Simulation summary

Q: What does r2SCAN+U give for CaCu2(BO3)2 (I-42m)?
A: The elastic shear modulus is 33.2 GPa and the Young modulus is 88.9 GPa.